DFT results

Compound & Symmetry & Method & Remark & Cell volume (hexagonal axes, 24 atoms) [Å³] \\
\hline
YOsH₆ (yttrium osmium hydride) & #166 & MACE-MPA-0 (machine-learned potential) & doubtful: it relaxed to a cell whose proportions differ from the given one's by over 8% & 195.5 \\